Computed values

Calculations on Zr₂Fe₃Al (P6₃/mmc, hexagonal) with GGA-PBEsol (remark: the magnetic order is undecided) yield a net magnetic moment μ of 0.00 Bohr magnetons per atom.

Calculations on W₂MoTe₄Se₂ (P3m1, trigonal) with r²SCAN+rVV10 and r²SCAN yield a dimensionless Fröhlich hole–phonon coupling constant of 0.069, a binding energy of the hole polaron of 2.0 meV and an average LO phonon energy of 29 meV.

With r²SCAN, we obtain for Sc₁₂Co₆Zn (Im3̄, cubic) a volume magnetization μ0M of 0.026 T and a degree of spin polarisation at the Fermi energy of -18 %.

With r²SCAN, we obtain for Y₁₁Ta₄TcO₂₈ (P1, triclinic) a ΔHf of -3.55 eV per atom.

With SevenNet-0 (machine-learned potential), we obtain for SrZnO₂ (R3̄m, rhombohedral) ((101̄0)-plane biaxial strain: +2%, cell clamped out of plane) an elastic strain energy of 6.886 meV per atom and an average of the two in-plane principal stresses (tension taken as positive) of 2.685 GPa.

With r²SCAN, we obtain for Sc₂NiSn (P2₁/m, monoclinic) an imaginary part of the interband dielectric function at 3 eV of 13 and an imaginary part of the interband dielectric function at 5 eV of 8.3.

With r²SCAN+rVV10, we obtain for KNaHg₂Br₆ (R3̄, rhombohedral) a calculated band gap Eg of 2.77 eV.

Calculations on monoclinic Sm₂O₃ with GGA-PBE (remark: 4f levels left out) yield a calculated minimum direct band gap of 3.89 eV. As measured, Sm2O3 (B-form, C2/m) has an optical gap of 5.04 eV (film, 298 K, UV absorption edge).

With r²SCAN, we obtain for Ag₂AuTe₃ (Immm, orthorhombic) a mean atoms-in-molecules (AIM) charge on Ag of 0.19 e, a mean atoms-in-molecules (AIM) charge on Au of -0.18 e and a mean atoms-in-molecules (AIM) charge on Te of -0.07 e.

With PBEsol+D3(BJ), we obtain for cubic LaAlO₃ (-1% isotropic strain within the (001) plane) a calculated band gap Eg of 3.24 eV. Experiment gives unstrained LaAlO3 (perovskite) a band gap of 5.6 eV (d-state bandgap).

With r²SCAN+rVV10, we obtain for the 155Gd Mössbauer spectrum of GdBiCuO4 (I4mm) a gadolinium isomer shift δIS (rel. to source in SmPd₃ matrix) of 0.53 mm/s, an eQV_zz(Gd) of -2.25 mm/s, an EFG tensor eigenvalue Vzz for Gd of -5.12 ×10²¹ V/m² and a ηQ(Gd) of 0.02.

Calculations on Y₂RuAuGa₄ (Amm2, orthorhombic) with r²SCAN yield a bare Drude plasma energy of 3.69 eV, a minimum unscreened plasma energy over polarizations of 2.89 eV, an energy of the lowest-lying plasmon of 14.33 eV, an αs (opaque sample) of 45 %, a daylight transmittance of a 10 nm film of 23 % and a hyperbolic bandwidth of 0.00 eV.

Calculations on MoFe3 (Fm-3m) with r²SCAN yield a CIELAB lightness L* of 80, a CIE a* of 0.00, a CIELAB b* of 2 and a C* (CIELAB color) of 2.

Calculations on RbYCuCl₅ (C2/c, monoclinic) with r²SCAN+rVV10 yield a density of states effective mass for electrons of 1.1 m_e, a 300 K effective density of conduction-band states NC of 2.9e+19 per cm³, an energy separation between the two lowest conduction bands of 0.34 eV, an effective mass of a hole (m*h) of 10 m_e, a mh* (DOS) of 9.2 m_e and a NV (300 K) of 7e+20 per cm³.

With r²SCAN, we obtain for CuAg₃Au₂ (P1̄, triclinic) an electronic DOS at the Fermi energy of 0.26 per eV per atom.

Calculations on ZrS₂ (R3̄m, rhombohedral) (300 K) with r²SCAN+rVV10 yield a median mean free path of heat-carrying phonons of 55 nm, a median heat-carrier speed of 3.6 km/s and a median relaxation time τ of the heat carriers of 13 ps.

With HSE, we obtain for Ba₆Ni₅O₁₅ (R32, rhombohedral) a calculated minimum direct band gap of 2.53 eV.

Calculations on BaCeCuTeS₂ (Cmcm, orthorhombic) with r²SCAN+rVV10 yield a magnitude of the Cu quadrupole coupling constant of 10.6 MHz, a maximum copper nuclear quadrupole resonance (NQR) frequency of 6.00 MHz, an EFG tensor eigenvalue Vzz for Te of -11.8 ×10²¹ V/m², a ηQ(Te) of 0.31, an EFG tensor eigenvalue Vzz for S of 4.95 ×10²¹ V/m² and a ηQ(S) of 0.14.

With r²SCAN, we obtain for RbZn₂SbH₂ (Cmcm, orthorhombic) a shortest Zn–H distance of 1.75 Å, a shortest Zn–Sb distance of 2.71 Å and a shortest Rb–H distance of 3.29 Å.

Calculations on chalcopyrite GaAlN₂ with r²SCAN yield a no of 2.191 and a n (E ∥ c) of 2.188.

Calculations on GaGe11F24 (P1) with r²SCAN+D4 yield a net magnetic moment μ of 0.00 Bohr magnetons per atom.

With r²SCAN+rVV10, we obtain for BaSrPdAl (R3m, rhombohedral) a shortest Pd–Al distance of 2.55 Å, a shortest Sr–Pd distance of 3.32 Å and a shortest Ba–Al distance of 3.45 Å.

With r²SCAN, we obtain for Ni₄Al (I4/m, tetragonal) an electronic DOS at the Fermi energy of 0.87 per eV per atom.

Calculations on Sr₂NiZn₄Ga₃ (P4̄m2, tetragonal) with r²SCAN yield a bare Drude plasma energy of 4.76 eV, a minimum unscreened plasma energy over polarizations of 3.38 eV, an energy of the lowest-lying plasmon of 12.10 eV, a LSPR quality factor −ε′/ε″ (λ = 633 nm) of 0.25, an αs (opaque sample) of 35 % and a daylight transmittance of a 10 nm film of 26 %.

With r²SCAN, we obtain for Cs₂BeO₂ (P2₁/c, monoclinic) an energy above the hull (EAH) of 0.0 meV per atom, an atomization energy per atom of 4.13 eV per atom and a calculated density of 4.59 g/cm3.

Calculations on tetragonal spinel LiZnNbO₄ with r²SCAN yield a highest polar LO phonon frequency of 835 1/cm.

Calculations on RaCr2Bi2 (I4/mmm) (+2% biaxial strain in the (110) plane) with GGA-PBEsol yield an atomic volume of 28.7 Å³/atom.

Calculations on Ti₆Pb₂O (P3̄m1, trigonal) with r²SCAN yield an electronic DOS at the Fermi energy of 0.77 per eV per atom.

With r²SCAN, we obtain for Rb₇Au₃O₂ (I4/mmm, tetragonal) an energy above the hull (EAH) of 19 meV per atom, an atomization energy per atom of 2.44 eV per atom, a calculated density of 4.77 g/cm3 and a ΔEf with SOC of -0.646 eV per atom.

Calculations on CaB3O3(OH)5·4H2O (P21/c) with AM05 (remark: it relaxed far from the starting structure) yield an incompressibility of 30 GPa.

With r²SCAN, we obtain for La8CoRhAu2 (P2/m) an atomic volume of 31.6 Å³/atom.

Calculations on LiMn₂Fe₂(PO₄)₄ (Pm, monoclinic) with r²SCAN+U yield an energy above the hull (EAH) of 26 meV per atom and a calculated density of 3.55 g/cm3.